When Ba(BF<sub>4</sub>)F (space group Pmn2<sub>1</sub>, no. 31) is calculated with r2SCAN, the volume of the unit cell (14 atoms) is 190.0 Å³ and the volume per atom is 13.57 Å³. When WRh<sub>3</sub>Al<sub>2</sub> (space group P4/mmm, no. 123) is calculated with optPBE-vdW, the volume of the unit cell (6 atoms) is 84.21 Å³ and the volume per atom is 14.04 Å³. We ran r2SCAN on BaZn<sub>2</sub>Bi<sub>2</sub> (space group P-3m1, no. 164) and found that its volume of the unit cell (5 atoms) is 155.8 Å³. When PtPdHgIn (space group Pmmm, no. 47) is calculated with SevenNet-l3i5 (machine-learned potential), the volume of the unit cell is 72.47 Å³ and the number of formula units Z is 1. We ran PBEsol on LaAlO<sub>3</sub> (space group C2/m, no. 12) and found that its volume of the unit cell (20 atoms) is 280.9 Å³ and its volume per atom is 14.05 Å³. We ran HSE06 on Zn<sub>2</sub>Cd<sub>4</sub>S<sub>5</sub>Se (space group P1, no. 1) and found that its volume of the unit cell (12 atoms) is 288.2 Å³. When LaYNiMnO6 (space group P21) is calculated with r2SCAN, the volume of the unit cell (Z = 2) is 224.8 Å³ and the volume per atom is 11.24 Å³. When Rb<sub>2</sub>In<sub>2</sub>As<sub>2</sub>O (space group C2/m, no. 12) is calculated with r2SCAN+rVV10, the volume of the unit cell (Z = 2) is 378.0 Å³.